orthorhombic MgGeN2 in Pna21 was studied in MACE-MPA-0+D3(BJ) (machine-learned potential), where its unit cell volume equals 190.9 Å³, its number of atoms in the cell equals 16 and its volume per atom equals 11.93 Å³.
WC-type niobium nitride in P-6m2 was studied in PET-OMAD-S (machine-learned potential), where its unit cell volume (2 atoms) equals 21.33 Å³ and its volume per atom equals 10.66 Å³.
Mn8Rh in I4/mmm was studied in r2SCAN, where its unit cell volume equals 262.6 Å³ and its number of formula units Z equals 2.
AuCa in Cmcm was studied in r2SCAN+D4, where its cell volume V (8 atoms) equals 222.3 Å³ and its volume per atom equals 27.79 Å³.
Within r2SCAN, FeCu3Al6 in P3m1 is found to have a cell volume V of 143.2 Å³ and a number of formula units Z of 1.
wurtzite-derived Zn2SbN3 in Cmc21 was studied in r2SCAN, where its cell volume V (24 atoms) equals 309.8 Å³.
KZrVF7 in Pnna was studied in r2SCAN+U, where its volume of the unit cell (40 atoms) equals 561.6 Å³.
Within PBEsol, Ba4Zr3O10 in I4/mmm is found to have a unit cell volume (34 atoms) of 524.8 Å³ and a volume per atom of 15.44 Å³.
Within PBEsol, In2GaAl2As5 in I-4m2 is found to have a cell volume (20 atoms) of 496.3 Å³.
Within PBEsol, ZrTa5 in P2/m is found to have a conventional cell volume (Z = 1) of 109.8 Å³.
ZnAl2GeN4 in Pmn21 was studied in r2SCAN+D4, where its unit cell volume equals 172.8 Å³, its number of atoms in the cell equals 16 and its volume per atom equals 10.80 Å³.
Within PET-OMAD-S (machine-learned potential), ordered CaSn0.5Ge0.5 in Amm2 is found to have a cell volume of 213.5 Å³ and a number of atoms in the cell of 8.
zinc-blende MgSe in F-43m was studied in PBEsol, where its volume of the conventional unit cell (Z = 4) equals 209.2 Å³.
Within MACE-MPA-0 (machine-learned potential), ScBPAs in R3m is found to have a unit cell volume (hexagonal axes) of 220.6 Å³, a number of atoms in the cell of 12 and a volume per atom of 18.38 Å³.
Within SevenNet-l3i5+D3(BJ) (machine-learned potential), InSe in R3m is found to have a volume of the conventional unit cell (hexagonal axes, Z = 6) of 357.4 Å³.
Within HISS+SOC, YZr3 in P-6m2 is found to have a unit-cell volume (Z = 1) of 103.0 Å³.